Simulation summary

Pb2SSe (P4/nmm) was studied in r²SCAN, where its unit-cell volume equals 224.9 Å³ and its number of atoms in the cell equals 8.
Fe2Ga2As2O9 (Pbam) was studied in r2SCAN+U, where its unit-cell volume (Z = 2) equals 371.7 Å³.
Ge₂O₃ (P2₁/c, No. 14) was studied in GGA-PBE, where its unit-cell volume (Z = 4) equals 227.4 Å³.
Within r²SCAN, CaAgGa (Pnma, No. 62) is found to have a unit-cell volume (12 atoms) of 262.4 Å³.